Simulation summary

* RuNi₄Cr (space group C2/m): DFT (r2SCAN) mean Bader basin volume (Cr) 9.6 Å³, mean Bader basin volume (Ni) 11.0 Å³, mean Bader basin volume (Ru) 14.4 Å³
* CsGeIBr₂ (space group P4/mmm): r2SCAN+rVV10 mean Bader basin volume (Cs) 39.7 Å³, mean Bader basin volume (Ge) 17.5 Å³, mean Bader basin volume (I) 45.3 Å³, mean Bader basin volume (Br) 37.9 Å³
* Au₅Eu (space group P6/mmm): DFT (r2SCAN) mean Bader basin volume (Eu) 20.5 Å³, mean Bader basin volume (Au) 21.1 Å³
* hexagonal Fe₁₇Y₂ (space group P6₃/mmc): DFT (r2SCAN) mean Bader basin volume (Y) 14.7 Å³, mean Bader basin volume (Fe) 13.7 Å³
* K2Tl3InI6 (space group C2/m): r2SCAN+rVV10 mean Bader basin volume (K) 22.6 Å³, mean Bader basin volume (Tl) 34.1 Å³, mean Bader basin volume (In) 32.8 Å³, mean Bader basin volume (I) 54.4 Å³
* Zn₃PtIr₂Y₃ (space group P-62m): DFT (r2SCAN) mean Bader basin volume (Y) 14.6 Å³, mean Bader basin volume (Ir) 27.8 Å³, mean Bader basin volume (Pt) 25.2 Å³, mean Bader basin volume (Zn) 15.6 Å³
* SrSiN2 (space group C2/c): DFT (r2SCAN) mean Bader basin volume (Sr) 15.7 Å³, mean Bader basin volume (Si) 3.4 Å³, mean Bader basin volume (N) 16.2 Å³
* Gd3IrGa2AlGe2 (space group Amm2): DFT (r2SCAN) mean Bader basin volume (Gd) 17.8 Å³, mean Bader basin volume (Ir) 28.5 Å³, mean Bader basin volume (Ga) 17.6 Å³, mean Bader basin volume (Al) 9.8 Å³, mean Bader basin volume (Ge) 26.7 Å³
* Fe2Pt3Cu2 (space group Cmmm): DFT (r2SCAN) mean Bader basin volume (Fe) 10.3 Å³, mean Bader basin volume (Pt) 17.6 Å³, mean Bader basin volume (Cu) 10.6 Å³
* AuMgLaGe₂ (space group I-4m2): DFT (r2SCAN) mean Bader basin volume (La) 23.2 Å³, mean Bader basin volume (Mg) 6.2 Å³, mean Bader basin volume (Au) 27.2 Å³, mean Bader basin volume (Ge) 24.7 Å³
* RhYSr₂O₆ (space group P2₁/c): DFT (r2SCAN) mean Bader basin volume (Sr) 16.5 Å³, mean Bader basin volume (Y) 11.8 Å³, mean Bader basin volume (Rh) 10.0 Å³, mean Bader basin volume (O) 13.6 Å³
* InMn₄Hf₅ (space group P4/mmm): DFT (r2SCAN) mean Bader basin volume (Hf) 16.1 Å³, mean Bader basin volume (Mn) 18.3 Å³, mean Bader basin volume (In) 24.4 Å³
* AgPdSr₂P₂ (space group P-6m2): DFT (r2SCAN) mean Bader basin volume (Sr) 18.6 Å³, mean Bader basin volume (Pd) 23.4 Å³, mean Bader basin volume (Ag) 22.7 Å³, mean Bader basin volume (P) 26.4 Å³
* C₁₅H₁₅NO₄S (space group P-1): r2SCAN+rVV10 mean Bader basin volume (C) 10.4 Å³, mean Bader basin volume (H) 6.2 Å³, mean Bader basin volume (O) 16.7 Å³, mean Bader basin volume (N) 13.3 Å³, mean Bader basin volume (S) 5.6 Å³
* CuIrBa₂ (space group Amm2): DFT (r2SCAN) mean Bader basin volume (Ba) 30.1 Å³, mean Bader basin volume (Ir) 34.9 Å³, mean Bader basin volume (Cu) 23.6 Å³
* HgCuNa₂Br₆ (space group P1): r2SCAN+U+rVV10 mean Bader basin volume (Na) 9.7 Å³, mean Bader basin volume (Cu) 12.7 Å³, mean Bader basin volume (Hg) 22.8 Å³, mean Bader basin volume (Br) 37.2 Å³